Simulation summary

crystal	space group	case	theory	Sommerfeld constant [mJ/(mol K²)]	observed
Zr₂VFe₃	R3̄m	external pressure of 4 GPa	PBEsol+DMFT	46.302	-
Ti₃Ru₂PtFe₃Al₃	Imm2	-	PBEsol+DMFT	28.27	-
Hf2Co2Au	P4/mbm	-	PBEsol+DMFT	14.380	-
MoPb₃O₈	Immm	-	PBEsol+DMFT	5.40	-
WTi2IrO8	Cmm2	at 10 GPa	PBEsol+DMFT	7.18	-
Zr₂MnRh	P4/mmm	-	PBEsol+DMFT	3.068	-
V₂CrCo₉	P4/mmm	-	PBEsol+DMFT	34.14	-
IrRh₂Ga₃	P4/mmm	-	PBEsol+DMFT	5.250	-
TaRuGe	P6̄m2	-	PBEsol+DMFT	3.537	-
α-Ti	P63/mmc	-	PBEsol+DMFT	2.554	Sommerfeld coefficient 3.32 mJ/(mol K²) (hcp)
Ni₂AuAg	Fm3̄m	-	PBEsol+DMFT	38.232	-
Mo₃Co	Pm3̄n	-	PBEsol+DMFT	19.252	-
ordered LaNiSn₀.₅Si₀.₅As	P4mm	-	PBEsol+DMFT	6.472	-
Y₄NiPd₂PtAs₄	Pm	-	PBEsol+DMFT	6.06	-
RuSn2	I4/mcm	-	PBEsol+DMFT	4.863	-
TiTaCN	R3m	-	PBEsol+DMFT	3.472	-
VMnIrCo	Pmmm	-	PBEsol+DMFT	25.400	-
HfCo₄Ge₆	I4̄2m	-	PBEsol+DMFT	16.42	-
Sc₅Ir₄Pd	P4/mmm	-	PBEsol+DMFT	6.47	-
TaV₂N₃	R32	-	PBEsol+DMFT	1.128	-
Be6NiZn	R-3m	(11-20) surface, 5.5 Å film	PBEsol+DMFT	7.224	-
Zr2FeRh	Cmmm	-	PBEsol+DMFT	17.004	-
Mo₂IrCo₅	Amm2	-	PBEsol+DMFT	36.352	-
BaRh2In	P63/mmc	(10-10) surface, 4.0 Å film	PBEsol+DMFT	14.424	-